Computed values

According to r²SCAN+rVV10, Ba6SrCa2Zn3 (Cmm2, no. 35) has a calculated band gap Eg of 0.00 eV.
At the HISS level, CdSn2I6 (C2/m, no. 12) (-0.5% uniaxial strain along [100]) shows a calculated band gap Eg of 2.44 eV.
At the HISS level, a slab model of the (110) surface of WIr3Co2 (about 8 Å thick (on the ordered crystal's own axes)) shows a calculated band gap Eg of 0.00 eV.
At the hybrid DFT (HSE06) level, TaSc2Ru3 (P4/mmm) (on the lattice of TaTi2Ru3) shows a calculated band gap Eg of 0.00 eV.